{"formula": "RbLaW2O8", "sg": "C2/m", "case": "Eu on La's site", "xc": "r²SCAN with HSE06 band edges", "unpaired electron count at charge 0": 6, "unpaired electron count at charge -1": 7}
{"formula": "tetragonal SnF4", "sg": "I4/mmm, No. 139", "case": "Ga_Sn center", "xc": "r²SCAN+rVV10 with HSE06 band edges", "remark": "further charges may be stable", "unpaired electron count at charge 0": 1, "unpaired electron count at charge -1": 0.00}
{"formula": "monoclinic ZnP2S6", "sg": "C2/c, No. 15", "case": "S_Zn center", "xc": "r²SCAN with HSE06 band edges", "remark": "further charges may be stable", "unpaired electron count at charge +1": 1, "unpaired electron count at charge 0": 0.00, "unpaired electron count at charge -1": 1, "unpaired electron count at charge -2": 0.00}
{"formula": "orthorhombic Ba4SeS3", "sg": "Cmmm, No. 65", "case": "K_Ba center, at (x, y, z) = (0.24, 0, 0), Wyckoff 4g", "xc": "r²SCAN+rVV10 with HSE06 band edges", "remark": "further charges may be stable", "unpaired electron count at charge 0": 1, "unpaired electron count at charge -1": 0.00}
{"formula": "monoclinic C7H6N4Zn", "sg": "C2/c, No. 15", "case": "Va_H center, 8f site at (0.01, 0.24, 0.88)", "xc": "r²SCAN+rVV10 with HSE06 band edges", "unpaired electron count at charge +1": 0.00, "unpaired electron count at charge 0": 1, "unpaired electron count at charge -1": 0.00}
{"formula": "monoclinic Sr9Cu2Zn4O14", "sg": "C2/m, No. 12", "case": "Li_Sr center, on the 4i (0.19, 0, 0.07) site", "xc": "r²SCAN with HSE06 band edges", "remark": "further charges may be stable", "unpaired electron count at charge 0": 1, "unpaired electron count at charge -1": 0.00}
{"formula": "cubic perovskite CsCaF3", "sg": "Pm-3m, No. 221", "case": "Va_F center", "xc": "r²SCAN with HSE06 band edges", "unpaired electron count at charge +1": 0.00, "unpaired electron count at charge 0": 1, "unpaired electron count at charge -1": 0.00}
{"formula": "monoclinic Cu2GeS3", "case": "Ge_S center, on the 4a site, fractional coordinates 0.38, 0.08, 0.13", "xc": "r²SCAN with HSE06 band edges", "remark": "further charges may be stable", "unpaired electron count at charge -1": 1}
{"formula": "monoclinic Rb3Tl2I5", "sg": "C2/m, No. 12", "case": "Va_I center, 2c (0, 0, 0.5)", "xc": "r²SCAN+rVV10 with HSE06 band edges", "unpaired electron count at charge +1": 0.00, "unpaired electron count at charge 0": 1, "unpaired electron count at charge -1": 0.00}
{"formula": "monoclinic V2O3(SeO3)2", "sg": "P2_1/c, No. 14", "case": "C_O center, atomic position 4e: 0.06, 0.54, 0.84", "xc": "r²SCAN+rVV10 with HSE06 band edges", "remark": "further charges may be stable", "unpaired electron count at charge +4": 0.00, "unpaired electron count at charge +2": 0.00, "unpaired electron count at charge +1": 1, "unpaired electron count at charge 0": 0.00}
{"formula": "tetragonal Hf3TiO8", "sg": "I-42m, No. 121", "case": "Va_O center, on the 8i (0.21, 0.21, 0.16) site", "xc": "r²SCAN with HSE06 band edges", "unpaired electron count at charge +2": 0.00, "unpaired electron count at charge 0": 0.00, "unpaired electron count at charge -1": 1}
{"formula": "La3CuSiSe7", "sg": "P63", "case": "La vacancy", "xc": "r²SCAN+rVV10 with HSE06 band edges", "remark": "further charges may be stable", "unpaired electron count at charge +1": 0.00, "unpaired electron count at charge -2": 1, "unpaired electron count at charge -3": 0.00}
{"formula": "rhombohedral SnGe7Te8", "sg": "R3m, No. 160", "case": "Ge_i center", "xc": "r²SCAN+rVV10 with HSE06 band edges", "unpaired electron count at charge +2": 0.00, "unpaired electron count at charge +1": 1, "unpaired electron count at charge 0": 0.00, "unpaired electron count at charge -1": 1, "unpaired electron count at charge -2": 0.00}
{"formula": "double perovskite Ca3WO6", "case": "Ca_i center", "xc": "r²SCAN with HSE06 band edges", "remark": "further charges may be stable", "unpaired electron count at charge +2": 0.00, "unpaired electron count at charge +1": 1}
{"formula": "Cu6TaNbSe8", "sg": "F-43m", "case": "Ni on Nb's site", "xc": "r²SCAN with HSE06 band edges", "unpaired electron count at charge +1": 0.00, "unpaired electron count at charge 0": 1, "unpaired electron count at charge -1": 2, "unpaired electron count at charge -2": 3}
{"formula": "LN-type ZnTiO3", "case": "Zn_i center", "xc": "r²SCAN with HSE06 band edges", "remark": "further charges may be stable", "unpaired electron count at charge +2": 0.00, "unpaired electron count at charge +1": 1}
{"formula": "cation-ordered rock-salt Li3NbO4", "case": "Nb_i center", "xc": "r²SCAN with HSE06 band edges", "unpaired electron count at charge +5": 0.00, "unpaired electron count at charge +4": 1, "unpaired electron count at charge +3": 0.00, "unpaired electron count at charge +2": 1, "unpaired electron count at charge 0": 1, "unpaired electron count at charge -1": 0.00}
{"formula": "orthorhombic InSbS3", "sg": "Pnma, No. 62", "case": "S_Sb center", "xc": "r²SCAN+rVV10 with HSE06 band edges", "unpaired electron count at charge +1": 0.00, "unpaired electron count at charge 0": 1, "unpaired electron count at charge -1": 0.00}
{"formula": "orthorhombic KCuZrSe3", "sg": "Cmcm, No. 63", "case": "Cu_Zr center", "xc": "r²SCAN with HSE06 band edges", "remark": "further charges may be stable", "unpaired electron count at charge -2": 1, "unpaired electron count at charge -3": 0.00}
{"formula": "double perovskite Ba2DySbO6", "case": "N_O center", "xc": "r²SCAN with HSE06 band edges", "unpaired electron count at charge +1": 2, "unpaired electron count at charge 0": 1, "unpaired electron count at charge -1": 0.00}
{"formula": "RhTe6I3", "sg": "R-3c", "case": "interstitial H", "xc": "r²SCAN+rVV10 with HSE06 band edges", "unpaired electron count at charge +1": 0.00, "unpaired electron count at charge 0": 1, "unpaired electron count at charge -1": 0.00}
{"formula": "Lu3B5O12", "sg": "Pmna", "case": "Be on B's site, site 8i at 0.2 0.47 0.85", "xc": "r²SCAN with HSE06 band edges", "remark": "further charges may be stable", "unpaired electron count at charge 0": 1, "unpaired electron count at charge -1": 0.00}
{"formula": "MgHgZn2Se4", "sg": "I-42m", "case": "N on Se's site", "xc": "r²SCAN+rVV10 with HSE06 band edges", "remark": "further charges may be stable", "unpaired electron count at charge 0": 1, "unpaired electron count at charge -1": 0.00}
{"formula": "tetragonal MgZn3Se4", "sg": "I-42m, No. 121", "case": "Ni_Mg center", "xc": "r²SCAN with HSE06 band edges", "unpaired electron count at charge +1": 3, "unpaired electron count at charge 0": 2, "unpaired electron count at charge -1": 1}